Simulation summary

Crystal & Space group & Functional & Remark & Result \\
\hline
Ga6AlAs6Sb & R3m & DFT-PBEsol & - & cell volume (hexagonal axes, 42 atoms) 990.0 Å³; volume per atom 23.57 Å³ \\
GaPSe2S2 & P222 & DFT-r2SCAN & - & volume of the conventional unit cell 352.9 Å³; number of formula units Z 2 \\
Lu2Cr2C3 & No. 12 & PET-MAD-S 1.6 (machine-learned potential) & - & volume of the conventional unit cell (14 atoms) 175.1 Å³ \\
CdSnSSe & No. 187 & PBEsol+U & - & cell volume (8 atoms) 186.7 Å³ \\
GaNbO2 & P-6m2 & DFT-r2SCAN & - & cell volume V (4 atoms) 48.72 Å³; volume per atom 12.18 Å³ \\
Zr2Co2Ag & No. 12 & SOGGA & doubtful & cell volume V 158.0 Å³; number of atoms in the cell 10; volume per atom 15.80 Å³ \\
NbNiGe & No. 129 & rSCAN & - & conventional cell volume 85.85 Å³; number of formula units Z 2 \\
PbIBr & Pnma & r2SCAN+rVV10 & - & cell volume 392.6 Å³; number of atoms in the cell 12 \\
Co2MnS4 & Imma & DFT-r2SCAN & - & unit-cell volume 446.9 Å³; number of formula units Z 4 \\
PbPoO3 & No. 161 & r2SCAN+rVV10 & - & volume of the unit cell (hexagonal axes) 480.6 Å³; number of formula units Z 6 \\
Ti2GaSi & No. 123 & DFT-r2SCAN & - & unit cell volume 59.48 Å³; number of atoms in the cell 4; volume per atom 14.87 Å³ \\
Hg4STe3 & P3m1 & MACE-MPA-0 (machine-learned potential) & - & volume of the conventional unit cell (8 atoms) 276.5 Å³ \\
VIBr2 & Ama2 & r2SCAN+rVV10 & - & cell volume (16 atoms) 487.8 Å³ \\
Fe2P-type Pt2Ge & - & OFR2 & - & unit cell volume (9 atoms) 137.7 Å³; volume per atom 15.30 Å³ \\
SnGaBO4 & No. 62 & DFT-r2SCAN & - & unit cell volume (28 atoms) 339.6 Å³ \\
In3AlP2As2 & No. 25 & PBE+D3(BJ) & - & volume of the unit cell (8 atoms) 203.2 Å³ \\
CdIn4Sb4S & No. 160 & r2SCAN+rVV10 & - & volume of the unit cell (hexagonal axes, Z = 3) 985.8 Å³; volume per atom 32.86 Å³ \\
PtHgTl & No. 189 & DFT (LDA) & - & unit cell volume (9 atoms) 180.6 Å³; volume per atom 20.07 Å³ \\
BaCdSnO4 & No. 26 & MACE-MPA-0 (machine-learned potential) & - & volume of the conventional unit cell 224.9 Å³; number of formula units Z 2 \\
Na2CdSe2 & P-4m2 & r2SCAN+rVV10 & - & cell volume (5 atoms) 132.1 Å³ \\
NaSiH2 & No. 164 & DFT-r2SCAN & - & cell volume 148.1 Å³; number of atoms in the cell 8 \\
Lu2AuAlSe5 & No. 156 & rev-vdW-DF2 & - & volume of the unit cell 213.7 Å³; number of formula units Z 1; volume per atom 23.74 Å³ \\
AgAuTe2 & No. 156 & DFT-HSE06 & - & unit-cell volume (4 atoms) 120.1 Å³; volume per atom 30.03 Å³ \\
low-temperature germanium disulfide & No. 43 & r2SCAN+rVV10 & - & volume of the conventional unit cell 1824 Å³; number of formula units Z 24 \\